hexagonal LaPdP (P63/mmc) / HSE06 + SOC / relaxation-time-normalized electrical conductivity of the undoped crystal parallel to the a axis at room temperature: 76 ×10¹⁸ per Ω m s / relaxation-time-normalized electrical conductivity of the undoped crystal parallel to the a axis at 600 K: 78 ×10¹⁸ per Ω m s / relaxation-time-normalized electrical conductivity of the undoped crystal parallel to the a axis at 900 K: 82 ×10¹⁸ per Ω m s / intrinsic c-axis conductivity per unit relaxation time (σc/τ) at room temperature: 18 ×10¹⁸ per Ω m s / intrinsic c-axis conductivity per unit relaxation time (σc/τ) at T = 600 K: 19 ×10¹⁸ per Ω m s / intrinsic c-axis conductivity per unit relaxation time (σc/τ) at T = 900 K: 21 ×10¹⁸ per Ω m s
monoclinic GeIrTe (P21/c) / r²SCAN + SOC (remark: The undoped crystal's own electrons and holes change the coefficient by 10 μV/K or more up to 10¹⁸ per cm³ at 900 K, and the second set's often at heavier doping and lower temperature too. Those values hang on the gap, and on giving electrons and holes the same relaxation time. r2SCAN usually makes a gap too narrow. HSE06 gives these bands a gap of 1.32 eV) / intrinsic electrical conductivity in the most conductive direction divided by the relaxation time at 600 K: 0.0012 ×10¹⁸ per Ω m s / intrinsic electrical conductivity in the most conductive direction divided by the relaxation time at 900 K: 0.054 ×10¹⁸ per Ω m s / undoped σ/τ along the second-best conducting axis at 600 K: 0.00079 ×10¹⁸ per Ω m s / undoped σ/τ along the second-best conducting axis at 900 K: 0.039 ×10¹⁸ per Ω m s / lowest principal conductivity over scattering time at 600 K without doping: 0.00045 ×10¹⁸ per Ω m s / lowest principal conductivity over scattering time at 900 K without doping: 0.025 ×10¹⁸ per Ω m s
HgCdS2 (Pna21) / HSE06 + SOC / intrinsic σ/τ at 900 K: 0.0018 ×10¹⁸ per Ω m s
orthorhombic MgCd2O3 (Cmc21) / r²SCAN + SOC (remark: The undoped crystal's own electrons and holes change the coefficient by 10 μV/K or more up to 10¹⁸ per cm³ at 900 K, and the second set's often at heavier doping and lower temperature too. Those values hang on the gap, and on giving electrons and holes the same relaxation time. r2SCAN usually makes a gap too narrow. HSE06 gives these bands a gap of 2.27 eV) / intrinsic σ/τ at 900 K: 0.0045 ×10¹⁸ per Ω m s
orthorhombic barium metaplumbate / r²SCAN + SOC (remark: The undoped crystal's own electrons and holes change the coefficient by 10 μV/K or more up to 10¹⁸ per cm³ at 300 K, up to 10²⁰ at 600 K and up to 10²⁰ at 900 K, and the second set's often at heavier doping and lower temperature too. Those values, of which some even have their sign reversed, hang on the gap, and on giving electrons and holes the same relaxation time. r2SCAN usually makes a gap too narrow. HSE06 gives these bands a gap of 0.49 eV) / intrinsic σ/τ at room temperature: 0.016 ×10¹⁸ per Ω m s / intrinsic σ/τ at 600 K: 0.60 ×10¹⁸ per Ω m s / intrinsic σ/τ at 900 K: 2.6 ×10¹⁸ per Ω m s
HfCuGe (I4/mmm) / r²SCAN + SOC (remark: The undoped crystal's own electrons and holes change the coefficient by 10 μV/K or more up to 10²¹ per cm³ at 300 K, up to 10²¹ at 600 K and up to 10²¹ at 900 K, and the second set's often at heavier doping and lower temperature too. Those values hang on the overlap, and on giving electrons and holes the same relaxation time. HSE06 gives these bands no gap) / intrinsic σ/τ at room temperature: 380 ×10¹⁸ per Ω m s / intrinsic σ/τ at 600 K: 380 ×10¹⁸ per Ω m s / intrinsic σ/τ at 900 K: 380 ×10¹⁸ per Ω m s
ullmannite-type BiIrS / r²SCAN + SOC (remark: The undoped crystal's own electrons and holes change the coefficient by 10 μV/K or more up to 10¹⁹ per cm³ at 900 K, and the second set's often at heavier doping and lower temperature too. Those values hang on the gap, and on giving electrons and holes the same relaxation time. r2SCAN usually makes a gap too narrow. HSE06 gives these bands a gap of 1.20 eV) / intrinsic σ/τ at 600 K: 0.0069 ×10¹⁸ per Ω m s / intrinsic σ/τ at 900 K: 0.16 ×10¹⁸ per Ω m s
tetragonal AgAuGa2Te4 (I-4) / HSE06 + SOC / relaxation-time-normalized electrical conductivity of the undoped crystal parallel to the a axis at room temperature: 7.6e-06 ×10¹⁸ per Ω m s / relaxation-time-normalized electrical conductivity of the undoped crystal parallel to the a axis at 600 K: 0.0070 ×10¹⁸ per Ω m s / relaxation-time-normalized electrical conductivity of the undoped crystal parallel to the a axis at 900 K: 0.087 ×10¹⁸ per Ω m s / intrinsic c-axis conductivity per unit relaxation time (σc/τ) at room temperature: 1e-05 ×10¹⁸ per Ω m s / intrinsic c-axis conductivity per unit relaxation time (σc/τ) at T = 600 K: 0.0082 ×10¹⁸ per Ω m s / intrinsic c-axis conductivity per unit relaxation time (σc/τ) at T = 900 K: 0.099 ×10¹⁸ per Ω m s
tetragonal CuIn2AsTe2 (I-4m2) / r²SCAN + SOC (remark: The undoped crystal's own electrons and holes change the coefficient by 10 μV/K or more up to 10¹⁹ per cm³ at 300 K, up to 10¹⁹ at 600 K and up to 10²⁰ at 900 K, and the second set's often at heavier doping and lower temperature too. Those values, of which some even have their sign reversed, hang on the gap, and on giving electrons and holes the same relaxation time. r2SCAN usually makes a gap too narrow. HSE06 gives these bands a gap of 0.44 eV) / intrinsic σ/τ at 600 K: 0.85 ×10¹⁸ per Ω m s / intrinsic σ/τ at 900 K: 1.8 ×10¹⁸ per Ω m s
monoclinic Cu3AsSe3S (Cm) / r²SCAN + SOC (remark: The undoped crystal's own electrons and holes change the coefficient by 10 μV/K or more up to 10²¹ per cm³ at 300 K, up to 10²¹ at 600 K and up to 10²¹ at 900 K, and the second set's often at heavier doping and lower temperature too. Those values hang on the overlap, and on giving electrons and holes the same relaxation time. r2SCAN can close a real gap. HSE06 gives these bands no gap) / intrinsic σ/τ at room temperature: 48 ×10¹⁸ per Ω m s / intrinsic σ/τ at 600 K: 51 ×10¹⁸ per Ω m s / intrinsic σ/τ at 900 K: 57 ×10¹⁸ per Ω m s
CuVO4 (Imma) / r²SCAN + SOC (remark: The undoped crystal's own electrons and holes change the coefficient by 10 μV/K or more up to 10¹⁹ per cm³ at 600 K and up to 10²⁰ at 900 K, and the second set's often at heavier doping and lower temperature too. Those values hang on the gap, and on giving electrons and holes the same relaxation time. r2SCAN usually makes a gap too narrow. HSE06 gives these bands a gap of 1.88 eV) / intrinsic σ/τ at room temperature: 0.0011 ×10¹⁸ per Ω m s / intrinsic σ/τ at 600 K: 0.22 ×10¹⁸ per Ω m s / intrinsic σ/τ at 900 K: 1.5 ×10¹⁸ per Ω m s
HgPdP2O7 (C2/c) / r²SCAN + SOC (remark: The undoped crystal's own electrons and holes change the coefficient by 10 μV/K or more up to 10¹⁸ per cm³ at 900 K, and the second set's often at heavier doping and lower temperature too. Those values hang on the gap, and on giving electrons and holes the same relaxation time. r2SCAN usually makes a gap too narrow. HSE06 gives these bands a gap of 3.38 eV; The holes are so heavy that they may hop rather than move in bands, which the calculation assumes) / intrinsic σ/τ at 900 K: 0.00038 ×10¹⁸ per Ω m s